{"compound": "tetragonal Ge2 Lu1 Mn2", "space_group": "#139", "method": "r²SCAN", "V/N [Å³ per atom]": 17.6}
{"compound": "tetragonal Al2 Co3 Ga1", "space_group": "#123", "method": "N12", "V/N [Å³ per atom]": 11.3}
{"compound": "orthorhombic Co5 Mo1 Nb6", "space_group": "#71", "method": "GGA-PBEsol", "V/N [Å³ per atom]": 14.4}
{"compound": "perovskite dysprosium chromite", "method": "r2SCAN+U", "E(VB) − E(VB−1) in the spin channel of the valence-band maximum [eV]": 0.00}
{"compound": "hexagonal C1 Ge3 Tm5", "space_group": "#193", "method": "r²SCAN", "spectral reflectance R(λ) at 450 nm [%]": 47, "spectral reflectance R(λ) at 550 nm [%]": 42, "spectral reflectance R(λ) at 633 nm [%]": 40, "spectral reflectance R(λ) at 650 nm [%]": 40}
{"compound": "monoclinic Pb1 Se8 Sn5", "space_group": "#12", "method": "r2SCAN+rVV10", "remark": "doubtful: the cell and its end members may not have kept one structure", "energy relative to the composition-weighted average of Sn3Se4 and Pb3Se4 in their R-3m forms [meV atom⁻¹]": 0.695}
{"compound": "tetragonal Cu2CmO4", "space_group": "#88", "method": "r²SCAN", "E(VB) − E(VB−1) in the spin channel of the valence-band maximum [eV]": 0.35}
{"compound": "orthorhombic S1 Se3 Sn2", "space_group": "#31", "method": "HSE", "computed minimum direct band gap [eV]": 1.33, "computed band gap with SOC [eV]": 1.20, "computed min. direct gap (incl. SOC) [eV]": 1.24}
{"compound": "PdAg2", "space_group": "C2/m", "method": "r²SCAN", "modulus of elasticity in shear [GPa]": 39.7, "modulus of elasticity in tension [GPa]": 108, "Poisson ratio (ν)": 0.36, "density [g/cc]": 10.9, "B [GPa]": 127, "universal anisotropy factor A_U": 1.3}
{"compound": "monoclinic Ag2 Ga2 S1 Se3", "space_group": "#5", "system": "+1.6% isotropic strain within the (001) plane", "method": "r²SCAN", "computed band gap E_g [eV]": 1.03}
{"compound": "EuYbCu2Sb2", "space_group": "P-3m1", "method": "r²SCAN", "Eu-projected spin moment magnitude from a calculation with spin-orbit coupling [μB]": 6.87, "total m_s (with SOC) [μB per formula unit]": 7.03}
{"compound": "Al3PAsSb", "space_group": "Cm", "system": "at 1 GPa", "method": "GGA-PBEsol", "remark": "without LO-TO splitting", "highest-frequency Γ mode without LO–TO splitting [cm^-1]": 421}
{"compound": "rhombohedral Bi1 Cl6 Cs1 Cu2", "space_group": "#148", "system": "external pressure of 0.5 GPa", "method": "r²SCAN", "lowest Γ-point phonon frequency excluding acoustic modes (imaginary reported as negative) [cm^-1]": 15.03, "average high-frequency dielectric constant": 3.335, "directionally averaged long-wavelength refractive index": 1.826, "linear birefringence (e-ray index minus o-ray index)": -0.299}
{"compound": "orthorhombic La1 Lu3 O6", "space_group": "#31", "method": "GGA-PBEsol", "V/N [Å³ per atom]": 12.7}
{"compound": "tetragonal Cl4 Fr2 Pb1", "space_group": "#139", "method": "r2SCAN+rVV10", "francium electric field gradient (V_zz) [×10²¹ V/m²]": -6.57, "Fr-site field-gradient asymmetry parameter": 0.00, "lead electric field gradient (V_zz) [×10²¹ V/m²]": -4.31, "Pb-site field-gradient asymmetry parameter": 0.00}
{"compound": "tetragonal Cu2 F7 Tl3", "space_group": "#139", "method": "r2SCAN+U", "Cu-projected spin moment magnitude from a calculation with spin-orbit coupling [μB]": 0.79}
{"compound": "NbV2S", "space_group": "Cmcm", "system": "(100) surface, ending in NbV2S over NbV2S", "method": "r²SCAN", "E_surf [J/m2]": 2.35}
{"compound": "Ba4Ta2O9", "space_group": "P63/m", "system": "interstitial Fe", "method": "r²SCAN", "Fe–host binding energy for a single guest atom [eV]": -3.30, "volume change on inserting one Fe atom [Å³]": 12.4, "change in total magnetic moment of the cell on adding one Fe atom [μB]": 2}
{"compound": "monoclinic Al3 W1", "space_group": "#12", "method": "r²SCAN", "C44 [GPa]": 133, "C55 [GPa]": 90.7, "C66 [GPa]": 134, "C15 [GPa]": -2.3, "C25 [GPa]": 0.0, "C35 [GPa]": -23.2}
{"compound": "tetragonal Al2 Co2 Ni1 Pt1", "space_group": "#99", "method": "BEEF-vdW", "formation energy per atom [eV per atom]": -0.41}
{"compound": "Ti5Si2C3 MAX phase (01-12)", "method": "r²SCAN", "E_surf [J/m2]": 2.01}
{"compound": "tetragonal Nb2 Pd1 Ti5", "space_group": "#139", "method": "r²SCAN", "number of 3d electrons per titanium atom in filled states": 2.9, "barycentre of the filled part of the Ti 3d band referenced to the Fermi energy [eV]": -1.24, "number of 4d electrons per niobium atom in filled states": 4.6, "barycentre of the filled part of the Nb 4d band referenced to the Fermi energy [eV]": -1.46, "number of 4d electrons per palladium atom in filled states": 9.1, "barycentre of the filled part of the Pd 4d band referenced to the Fermi energy [eV]": -3.85}
{"compound": "orthorhombic Co2 Ge1 N1 Y1", "space_group": "#63", "method": "r²SCAN", "V/N [Å³ per atom]": 13.3}
{"compound": "monoclinic Li1 Mo2 Np1 O8", "space_group": "#5", "method": "r²SCAN", "formation energy per atom [eV per atom]": -2.53}
{"compound": "TiSi2-type RuAl2 (111)", "system": "terminated by Al over Al and Ru", "method": "r²SCAN", "E_surf [J/m2]": 2.22}
{"compound": "orthorhombic Ba3 Mg1 Zn1", "space_group": "#63", "method": "r²SCAN", "C11 [GPa]": 29.4, "C12 [GPa]": 7.9, "C13 [GPa]": 5.3, "C22 [GPa]": 22.3, "C23 [GPa]": 7.9, "C33 [GPa]": 29.2}
{"compound": "tetragonal Mo1 N1 Zr1", "space_group": "#129", "method": "r²SCAN", "formation energy per atom [eV per atom]": -1.27}
{"compound": "GdRhO3", "space_group": "Pnma", "method": "r²SCAN", "mean local plus induced spin moment per Gd atom [μB]": 7}
{"compound": "Ba3PtS2", "space_group": "Immm", "method": "r2SCAN and r2SCAN+rVV10", "low-frequency dielectric constant": 14.2}
{"compound": "rhombohedral In1 Sn4 Te5", "space_group": "#166", "method": "r2SCAN+rVV10", "CIELAB lightness": 88, "redness (a*)": 0.00, "CIELAB b* (+ yellow, − blue)": 5, "CIELAB chroma C*": 5}
{"compound": "tetragonal Al1 In1 Sb2", "space_group": "#115", "method": "fully quasi-harmonic phonons in HSE06 (with r2SCAN's k-mesh correction)", "full-QHA orientation-averaged linear expansion coefficient α_L at 300 K with the HSE06 hybrid functional [10⁻⁶/K]": 5.2}
{"compound": "orthorhombic ruthenium monosilicide", "space_group": "#63", "method": "r²SCAN", "magnetization M [Bohr magnetons per atom]": 0.00}